* HTeO3 in Pna21, self-trapped hole: r²SCAN+rVV10 trapping energy E_trap 0.42 eV, energy level above the valence band maximum 1.26 eV, distortion energy E_dist 0.84 eV, hopping energy barrier E_hop 0.09 eV
* CuMg2Nb2O8 in C2/c, #15: r²SCAN shifted to the HSE06 gap refractive index along the b axis at 589 nm 2.01, index of refraction at 30° to the a-axis for a wavelength of 589 nm 2.04, n(589 nm) at 31° from c 2.12
* BaFe2PAs in I4mm, #107, +0.75% uniaxial strain along [100]: PET-OMat-S (machine-learned potential) (remark: without LO-TO splitting) top zone-centre optical mode 399 1/cm
* Na6CdSn2 in C2/m, #12: PET-OMat-S (machine-learned potential) V/N 30.2 A^3/atom